First-principles data

According to optPBE-vdW, Si2Sb2Te3Se3 (space group P1) has a volume of the conventional unit cell of 310.6 Å³, a number of atoms in the cell of 10 and a volume per atom of 31.06 Å³.
According to r2SCAN, Rb24Pb7MnF48 (space group P-1) has a volume of the conventional unit cell of 1623 Å³, a number of formula units Z of 1 and a volume per atom of 20.29 Å³.
According to LDA, TiSTe (space group P63mc) has a volume of the conventional unit cell (6 atoms) of 131.4 Å³.
At the SevenNet-0 (machine-learned potential) level, Co2NiCu2 (space group Immm) shows a volume of the conventional unit cell (Z = 2) of 112.4 Å³ and a volume per atom of 11.24 Å³.
According to r²SCAN+U+rVV10, KAgMn2Br6 (space group C2/c) has a volume of the conventional unit cell (40 atoms) of 1268 Å³.
According to PBEsol, TiSe2 (space group Pnma) has a volume of the conventional unit cell of 212.7 Å³ and a number of formula units Z of 4.
According to MEAM (force field), MnFe2Ni3 (space group Pmmm) has a volume of the conventional unit cell of 69.40 Å³ and a number of formula units Z of 1.
At the r2SCAN level, K2CoO3 (space group Cmcm) shows a volume of the conventional unit cell of 429.6 Å³ and a number of formula units Z of 4.
At the PET-MAD-S 1.6 (machine-learned potential) level, Mg2PN3 (space group Cmc21) shows a volume of the conventional unit cell (Z = 4) of 259.0 Å³.
At the r2SCAN level, ScTi2Mn (space group Cmcm) shows a volume of the conventional unit cell (16 atoms) of 297.0 Å³ and a volume per atom of 18.56 Å³.
According to MACE-MPA-0 (machine-learned potential), LaYTi2O6 (space group P4/mmm) has a volume of the conventional unit cell of 121.1 Å³ and a number of formula units Z of 1.
According to r²SCAN+rVV10, HfZrSe2 (space group P-6m2) has a volume of the conventional unit cell of 79.28 Å³ and a number of formula units Z of 1.
At the r²SCAN+U level, Mg4NiO5 (space group C2/m) shows a volume of the conventional unit cell (Z = 2) of 185.0 Å³ and a volume per atom of 9.250 Å³.
According to LDA, B2NSb (space group P-3m1) has a volume of the conventional unit cell (Z = 2) of 98.88 Å³.
According to HSE06, double perovskite Ba2LuNbO6 has a volume of the conventional unit cell of 588.0 Å³ and a number of formula units Z of 4.
At the r²SCAN+rVV10 level, Th5GeSe4 (space group Immm) shows a volume of the conventional unit cell (Z = 2) of 528.0 Å³.
At the WC level, Ba (space group Im-3m) shows a volume of the conventional unit cell (2 atoms) of 116.3 Å³ and a volume per atom of 58.15 Å³.
At the r²SCAN+SOC level, ordered MoSb0.5P0.5 (space group Pmn21) shows a volume of the conventional unit cell of 136.3 Å³ and a number of atoms in the cell of 8.
According to PET-OMat-S (machine-learned potential), La2Pt8Cu2AlGa3 (space group Pm) has a volume of the conventional unit cell of 284.4 Å³ and a number of atoms in the cell of 16.
At the LDA level, SnPtTe4 (space group P2/m) shows a volume of the conventional unit cell (Z = 1) of 159.9 Å³.
At the PBEsol level, HfZr2VO8 (space group C222) shows a volume of the conventional unit cell (Z = 2) of 316.7 Å³.
At the r²SCAN+rVV10 level, TlRe3Br10 (space group C2/m) shows a volume of the conventional unit cell (56 atoms) of 1584 Å³.
At the r2SCAN level, Ac2AuAs2O (space group C2/m) shows a volume of the conventional unit cell (24 atoms) of 585.4 Å³.
According to HSE06, BaSr3N2FBr (space group P2/m) has a volume of the conventional unit cell (16 atoms) of 366.0 Å³.